Computed values

hybrid DFT (HSE06) run on RuPd₇ (space group Fm-3m), molybdenum-on-ruthenium substitution, 1 in 4 (remark: doubtful) finished: net spin moment of the cell = 16.29 μB, largest spin moment on one atom = 2.889 μB
DFT (r2SCAN) run on MgCN₂ (space group P6₃/mmc), boron-on-carbon substitution, 12.5% B finished: net spin moment of the cell = 0.978 μB, largest spin moment on one atom = 0.177 μB
EV93 run on tetragonal zircon BiVO₄, zirconium-on-bismuth substitution, 1 in 6 finished: net spin moment of the cell = 1.002 μB, largest spin moment on one atom = 0.213 μB
DFT (PBEsol) run on BiAlB₂O₆ (space group C2), fluorine-on-oxygen substitution (site 2 of 3), 1 in 24 finished: net spin moment of the cell = 1 μB, largest spin moment on one atom = 0.163 μB